compound & symmetry & case & functional & remark & result & expt. \\
\hline
SiO₂-CaO glass (molar ratio 85:15) & - & - & r2SCAN+rVV10 & a learned potential made the glass; this method failed its lab check; its conductivities tend to be low & Allen-Feldman thermal conductivity at 300 K 0.890 W/(m K); thermal diffusivity at 300 K 0.510 mm²/s & - \\
Cu₂GeTe₂Se & Cmc2₁ & - & r2SCAN+rVV10 & - & states at the Fermi level per eV per atom of its element (Cu 3d) 0.040; states at the Fermi level per eV per atom of its element (Ge 4s) 0.026; states at the Fermi level per eV per atom of its element (Ge 4p) 0.017; states at the Fermi level per eV per atom of its element (Te 5s) 0.001; states at the Fermi level per eV per atom of its element (Te 5p) 0.074; states at the Fermi level per eV per atom of its element (Se 4p) 0.056 & - \\
RaTiF₆ & R3̄m & - & r2SCAN & - & field gradient Vzz (F) 4.70 ×10²¹ V/m²; field gradient's asymmetry (F) 0.58 & - \\
rock-salt zirconium nitride & - & +1.6% biaxial strain in the (110) plane & AM05 & - & density of states within about 0.2 eV of the Fermi level 0.338 states/eV per atom; mean Fermi velocity 9.894 10⁵ m/s & - \\
film of cubic TmAu(110) on orthorhombic Zn₂SnO₄(010) [spinel (110)] & - & - & r2SCAN+rVV10 & this method failed a lab check: work of separation & work of separation 3.75 J/m² & - \\
RbCd₂BO₃Br₂ & R32 & - & r2SCAN & - & hole mass (harmonic mean over directions) 2.186 m_e & - \\
Sr2YMnS5 & Cmc21 & at 300 K & r2SCAN & - & lattice thermal conductivity within one 100 nm grain (a) 2.2 W/(m K); lattice thermal conductivity within one 100 nm grain (b) 0.56 W/(m K); lattice thermal conductivity within one 100 nm grain (c) 0.77 W/(m K) & - \\
bixbyite In2O3 & Ia-3 & - & r2SCANh & - & calculated least direct gap 2.50 eV & band gap 2.7 eV \\
LaCoSb2 & I4/mmm & - & r2SCAN & - & states at the Fermi level per eV per atom of its element (La 5d) 0.24; states at the Fermi level per eV per atom of its element (La 4f) 0.091; states at the Fermi level per eV per atom of its element (Co 3d) 0.51; states at the Fermi level per eV per atom of its element (Sb 5s) 0.022; states at the Fermi level per eV per atom of its element (Sb 5p) 0.25 & - \\
MgGeSe2 & P-3m1 & - & r2SCAN & - & shear modulus 37.6 GPa; Young's modulus 94.2 GPa; Poisson ratio 0.25; density 4.82 g/cm³; hydrostatic bulk modulus 63.4 GPa; universal anisotropy index 0.39 & - \\
Fr5HF4 & I4/m & (100) surface, 9.7 Å film & r2SCAN & - & surface ionization energy 3.05 eV & - \\
Pb₂V₃O₉ & P1 & - & r2SCAN+U & - & largest spin moment within a sphere 0.72 μB & - \\